{"formula": "gold bismuth arsenide (Au2BiAs)", "sg": "R-3m", "xc": "DFT (r2SCAN)", "450 nm reflectance [%]": 77, "550 nm reflectance [%]": 75, "633 nm reflectance [%]": 77, "650 nm reflectance [%]": 77}
{"formula": "thallium manganese chloride (Tl2Mn2Cl7)", "sg": "C2/m", "xc": "r2SCAN+U+rVV10", "electron density-of-states effective mass [mₑ]": 10, "effective density of states for electrons at T = 300 K [cm⁻³]": 8.3e+20, "energy separation to the next conduction band of the same spin [eV]": 2.89, "hole effective mass m_p* [mₑ]": 1.7, "DOS effective mass m*_DOS (holes) [mₑ]": 1.7, "valence-band effective DOS at 300 K [cm⁻³]": 5.6e+19}
{"formula": "Hf6C", "sg": "P-31m", "case": "neutral C vacancy, 28-atom cell, C-rich", "xc": "DFT (r2SCAN)", "formation energy E_f [eV]": 2.07}
{"formula": "C2 O4 Sn1", "sg": "C2/c", "xc": "r2SCAN+rVV10 and r2SCAN", "electron Fröhlich parameter α_e": 7.35, "hole–LO-phonon Fröhlich coupling α_h": 6.12, "mean energy of the longitudinal polar phonons [meV]": 38}
{"formula": "cubic GaSb", "case": "antimony antisite on the gallium site (SbGa)", "xc": "r2SCAN+rVV10 with HSE06 band edges", "no. of unpaired electrons for defect charge +2": 0.00, "no. of unpaired electrons for defect charge +1": 1, "no. of unpaired electrons for defect charge 0": 0.00}
{"formula": "Ag2 As1 S3", "sg": "Imm2", "xc": "DFT (LDA)", "remark": "doubtful: the average over energy may be far from the value at the Fermi level itself, and can even change the other way", "density of states within about 0.2 eV of the Fermi energy [states/eV per atom]": 0.422}
{"formula": "magnesium hafnium oxide (MgHf2O5)", "sg": "Cmcm", "xc": "hybrid DFT (HSE06)", "magnetization M [μB per atom]": 0.00}
{"formula": "Ti-Ni-Bi compound Ti3Ni4Bi4", "sg": "I-42m", "xc": "DFT (r2SCAN)", "energy separation between the two highest valence bands [eV]": 0.10}
{"formula": "C4H9N3O6", "sg": "P1", "xc": "r2SCAN+rVV10 shifted to the HSE06 gap", "refractive index extrapolated to infinite wavelength": 1.58, "high-frequency dielectric constant": 2.48, "refractive index n (λ = 589 nm)": 1.59, "birefringence in the long-wavelength limit": 0.080, "birefringence (λ = 589 nm)": 0.083, "V-number": 53}
{"formula": "La2ScPd4Sn3", "sg": "P-4m2", "xc": "DFT (r2SCAN)", "spectral width of the indefinite-permittivity range [eV]": 0.00, "mean imaginary part of the interband dielectric function from 800 to 2500 nm": 35}
{"formula": "barium phosphide (BaP)", "sg": "Pbca", "xc": "r2SCAN+rVV10", "m_e* along a [mₑ]": 0.44, "effective mass of electrons along the crystallographic c axis [mₑ]": 0.80, "electron effective mass along [010] [mₑ]": 1.2}
{"formula": "vanadium tungsten oxide (V3WO10)", "sg": "Pm", "case": "(001) slab", "xc": "DFT (r2SCAN)", "E_surf [J m-2]": 0.28}
{"formula": "La-Ni-Zn compound La4NiZn3", "sg": "P4/mmm", "xc": "DFT (r2SCAN)", "unscreened plasma frequency [eV]": 3.76, "rms Fermi velocity ⟨v_F²⟩^(1/2) [×10⁵ m/s]": 3.95, "bulk resistivity × electron mean free path [×10⁻¹⁶ Ω m²]": 15.2, "smallest intraband plasma frequency [eV]": 3.00, "largest principal value of ω_p [eV]": 4.09, "ρλ along the most favorable axis [×10⁻¹⁶ Ω m²]": 12.9}
{"formula": "As2 Ba2 O8 Sr1", "sg": "R-3m", "xc": "HSE06+BSE", "E_b^exc of the direct-exciton ground state [eV]": 1.012, "refractive index n at 589 nm with electron-hole interaction": 1.899}
{"formula": "strontium lanthanum titanium oxide (SrLa3Ti4O12)", "sg": "P1", "xc": "r2SCAN+U", "mean Sr Bader volume [Å^3]": 15.7, "mean La Bader volume [Å^3]": 17.6, "mean Ti Bader volume [Å^3]": 7.5, "mean O Bader volume [Å^3]": 12.5}
{"formula": "B1 Ga1 In4 P6", "sg": "Cm", "xc": "AK13", "remark": "doubtful", "electron effective mass [mₑ]": 0.47}
{"formula": "Mg-Zr-Ag compound MgZrAg2", "sg": "P4/mmm", "xc": "DFT (r2SCAN)", "spectral width of the indefinite-permittivity range [eV]": 0.00, "mean imaginary part of the interband dielectric function from 800 to 2500 nm": 27}
{"formula": "C28H30MnN6O8S2", "sg": "P-1", "xc": "r2SCAN+rVV10", "energy above the convex hull [meV/atom]": 219, "cohesive energy per atom [eV per atom]": 4.89, "ρ_calc [g/cm^3]": 1.53}
{"formula": "amorphous Ta40Ba31Ti17Ge12 oxide", "xc": "r2SCAN+rVV10", "remark": "a learned potential made the glass", "ε_∞": 3.77, "zero-frequency dielectric constant": 16.7}
{"formula": "Ge2 I6 V1", "sg": "C2/m", "xc": "LC-ωPBE", "magnetization M [μB per atom]": 0.33}
{"formula": "melilite-type La2Be2GeO7", "case": "at 300 K", "xc": "DFT (r2SCAN)", "κ_L along a [W m⁻¹ K⁻¹]": 6.7, "lattice thermal conductivity κ_l in the b direction [W m⁻¹ K⁻¹]": 6.7, "phonon thermal conductivity parallel to c [W m⁻¹ K⁻¹]": 7.1}
{"formula": "B1 AlN", "case": "silicon incorporated on the aluminum sublattice (SiAl)", "xc": "r2SCAN with HSE06 band edges", "no. of unpaired electrons for defect charge +1": 0.00, "no. of unpaired electrons for defect charge 0": 1, "no. of unpaired electrons for defect charge -1": 0.00}
{"formula": "zirconium platinum selenide (Zr3PtSe8)", "sg": "P-3m1", "case": "at 6 GPa", "xc": "GFN1-xTB (tight binding)", "remark": "doubtful: it relaxed to a cell whose proportions differ from the given one's by over 8%", "frequency of the lowest Γ-point optical mode (negative values denote imaginary frequencies) [cm^-1]": 14.35}
{"formula": "CsSr2Cl5", "sg": "Immm", "xc": "r2SCAN+rVV10", "rms vibrational amplitude of cesium along a single axis at T = 0 K [Å]": 0.053, "rms vibrational amplitude of strontium along a single axis at T = 0 K [Å]": 0.046, "rms vibrational amplitude of chlorine along a single axis at T = 0 K [Å]": 0.063}